crystal, symmetry, method, remark, Ge2SnF8–Ge2SnCl8 mixing energy (C2/m endmembers as reference) [meV atom⁻¹]
Ge2SnCl4F4, C2/m, HSE06, doubtful: it includes the strain energy of another functional's geometry, 8.185